Calculated properties

When Nb9Ir (space group C2/m, #12) is calculated with PBEsol+DMFT, the electronic heat capacity coefficient γ is 21.99 mJ/(mol K²).
When CdGa4As4S (space group R3m, #160) is calculated with r²SCAN, quasi-harmonic to first order, at constant pressure, with the electrons' part, if any, the heat capacity at constant pressure at 300 K by r2SCAN is 233 J/(mol K).
When La2Pd4AuAs3 (space group P-4m2, #115) is calculated with r2SCAN meta-GGA, the energy above hull is 61 meV/atom, the cohesive energy is 4.54 eV/atom, the states at Fermi level is 0.46 per eV per atom, the unenhanced Sommerfeld coefficient is 10.9 mJ/(mol K²), the density is 9.35 g/cm³ and the formation energy with spin-orbit coupling is -0.913 eV/atom.
We ran r2SCAN meta-GGA on Ba2CrN3 (space group P-1, #2) and found that its isochoric heat capacity (50 K) is 34.8 J/(mol K), its isochoric heat capacity (100 K) is 66.0 J/(mol K), its isochoric heat capacity (200 K) is 100.2 J/(mol K), its isochoric heat capacity (298 K) is 118.8 J/(mol K), its isochoric heat capacity (600 K) is 139.2 J/(mol K) and its isochoric heat capacity (1000 K) is 145.8 J/(mol K).
We ran r2SCAN meta-GGA on Ba3Al2Si4 (space group C2/m, #12) and found that its energy above hull is 18 meV/atom, its cohesive energy is 4.00 eV/atom, its states at Fermi level is 0.05 per eV per atom, its unenhanced Sommerfeld coefficient is 1.17 mJ/(mol K²) and its density is 4.08 g/cm³.
When ScCr2S4 (space group Imma, #74) is calculated with r2SCAN meta-GGA, the energy above hull is 67 meV/atom, the cohesive energy is 4.62 eV/atom, the states at Fermi level is 0.36 per eV per atom, the unenhanced Sommerfeld coefficient is 5.88 mJ/(mol K²) and the density is 3.55 g/cm³.
When amorphous Ta-La-Hf-O (cation ratio Ta:La:Hf = 50:31:19) is calculated with r²SCAN+rVV10 (remark: a learned potential made the glass), the vibrational entropy at 300 K is 2.63 k_B per atom and the zero-point energy is 65.8 meV/atom.
We ran r²SCAN, quasi-harmonic to first order, at constant pressure, with the electrons' part, if any on Ti2GaN MAX phase and found that its heat capacity at constant pressure at 300 K by r2SCAN is 83.2 J/(mol K).
We ran r²SCAN, harmonic on ZrNbAl6 (space group P4/mmm, #123) and found that its ratio of the lowest phonon gap's upper edge to its lower (1 if there is no gap) by r2SCAN is 1, its zero-point energy by r2SCAN is 46.5 meV per atom and its vibrational entropy at 298 K by r2SCAN is 185.6 J/(mol K).
We ran r2SCAN meta-GGA on SrSn2 (space group P-3m1, #164) and found that its energy above hull is 12 meV/atom, its cohesive energy is 3.36 eV/atom, its states at Fermi level is 0.09 per eV per atom, its unenhanced Sommerfeld coefficient is 0.60 mJ/(mol K²), its density is 5.43 g/cm³ and its formation energy with spin-orbit coupling is -0.593 eV/atom.
We ran r2SCAN meta-GGA on LaYAuZn (space group P4mm, #99) and found that its energy above hull is 29 meV/atom, its cohesive energy is 3.85 eV/atom, its states at Fermi level is 0.59 per eV per atom, its unenhanced Sommerfeld coefficient is 5.60 mJ/(mol K²), its density is 8.25 g/cm³ and its formation energy with spin-orbit coupling is -0.630 eV/atom.
When Ti2Au3Zn3 (space group R3m, #160) is calculated with r2SCAN meta-GGA, the energy above hull is 30 meV/atom, the cohesive energy is 3.34 eV/atom, the states at Fermi level is 0.30 per eV per atom, the unenhanced Sommerfeld coefficient is 5.60 mJ/(mol K²), the density is 11.59 g/cm³ and the formation energy with spin-orbit coupling is -0.356 eV/atom.